Calculated properties

r2SCAN+rVV10 run on C14H28N12O10 (P-1) finished: E_f = -0.54 eV per atom
r2SCAN+U+rVV10 run on Hg3CrSe2F6 (P-3m1) finished: E above hull = 83 meV per atom, crystal density = 6.97 g/cm3, ΔHf (incl. SOC) = -1.642 eV per atom
r2SCAN+DMFT at 600 K with J = 0.31 eV, paramagnetic run on Ca3Ru2O7 (Cmc21), j: 0.31, double counting: following, bands: r2scan, kelvin: 600 finished: calculated paramagnetic-phase band gap from dynamical mean-field theory = 0.0 eV, largest PM-state long-lived site magnetic moment along one axis calculated with DMFT = 0.89 μB, maximum DMFT instantaneous local moment √⟨m_z²⟩ = 1.66 μB
r2SCAN run on Mn3Fe (Amm2) finished: ⟨q_Bader⟩(Mn) = 0.07 e, ⟨q_Bader⟩(Fe) = -0.20 e
r2SCAN run on N2H9InP2O8 (Fdd2) (remark: signs depend on the cell's orientation) finished: second-harmonic generation coefficient d33 = -1.03 pm/V, second-harmonic generation coefficient d31 = 0.55 pm/V, second-harmonic generation coefficient d32 = -0.23 pm/V
r2SCAN run on ZrRuIr2 (P4/mmm) finished: free-carrier plasma energy without interband screening = 6.78 eV, lowest volume plasmon energy Ep = 13.25 eV, −ε′/ε″ (633 nm) = 0.28, absorptance averaged over the solar spectrum in the opaque limit = 34 %, daylight transmittance of a 10 nm film = 22 %, hyperbolic spectral bandwidth Δ(ħω) = 0.00 eV
r2SCAN run on Sc4Rh2CuZn (R-3m) finished: small-sphere absorption in water over the 400–700 nm range = 21 μm²/μm³, small-sphere absorption in water over the 700–1350 nm range = 9.2 μm²/μm³
r2SCAN with HSE06 band edges run on BeGeN2 (Pna21), point defect C_N, 4a site at x = 0.09, y = 0.63, z = 0.39, in equilibrium with the competing phases the host would decompose into finished: formation energy at the VBM for charge state +1 = 2.87 eV, formation energy at the VBM for charge state 0 = 3.23 eV, formation energy at the VBM for charge state -1 = 4.82 eV
mBEEF run on W8Ge2GaSi13 (Imm2), pair in the far arrangement (remark: doubtful: it includes the strain energy of another functional's geometry) finished: pair association energy (negative favors association) = 0.321 eV
r2SCAN run on YAuOSe (Cmme) finished: E_f = -2.11 eV per atom
r2SCAN run on Sr5Ge5Si2 (C2/m) finished: interband ε2 averaged over 800–2500 nm = 15
r2SCAN+rVV10 run on AlCl3 (C2/m) (remark: without LO-TO splitting) finished: highest phonon wavenumber at q = 0 (without LO–TO splitting) = 448 cm^-1
r2SCAN run on FePt3 (Pmmn) finished: Fe-3d N(EF) per eV per Fe atom = 0.29, Pt-5d N(EF) per eV per Pt atom = 0.65
r2SCAN+rVV10 run on SiSe2 (P21/c) finished: phonon cut-off frequency ν_max = 508 cm^-1, centroid of the phonon DOS = 218 cm^-1, Debye temperature from the first moment of the phonon density of states = 418 K, largest frequency gap in the phonon band structure = 100 cm^-1, vibrational zero-point energy = 40.6 meV per atom, specific isochoric heat capacity cv at T = 298 K = 0.355 J/g·K
r2SCAN run on Ta5Si0.75Ge2.25 (I4/mcm), random substitutional alloy finished: average volume per atom = 16.3 Å3/atom
r2SCAN run on V4Mo3 (R-3m) finished: E_f = -0.12 eV per atom
r2SCAN+rVV10 run on film of Y2C(0001) [R-3m] on CaSc2O4(100) [Pnma] finished: closest atomic contact across the interface = 2.24 Å, dipole potential step across the interface = 2.44 eV
r2SCAN run on C6H4O4N2·H2O (P-1) finished: optical dielectric constant calculated with r2SCAN = 2.83
r2SCAN run on Sr2Pd15Bi2 (R-3m) finished: average volume per atom = 18.3 Å3/atom
TPSS run on Sn3TeS3Se2 (Cm) (remark: doubtful: it includes the strain energy of another functional's geometry) finished: E_f = -0.32 eV per atom
r2SCAN run on Ca4YIn5 (100) surface (P4/mmm), In (out of 5 In) termination above Ca4Y and, on the other side, 4 In (out of 5 In) termination above Ca4Y finished: mean surface energy γ = 0.97 J/m^2, azimuthally averaged mean surface stress (tensile > 0) = 0.5 N/m
r2SCAN run on Ca2CuUS5 (Cmc21) finished: modulus of the U atomic spin moment with SO coupling = 1.09 μB
r2SCAN run on amorphous SiO2/HfO2 with an oxide layer of 75% Sc and 25% Ga (remark: a learned potential made the glass) finished: ΔVt = -0.206 V, added thickness = 2.12 Å, relative energy per cation (crystalline oxide = 0) = 0.262 eV
HSE06 + spin-orbit coupling run on AgZnInTe3 (Cm) finished: undoped thermopower S at 600 K with relaxation time inversely proportional to the DOS = -729 μV/K, undoped thermopower S at 900 K with relaxation time inversely proportional to the DOS = -488 μV/K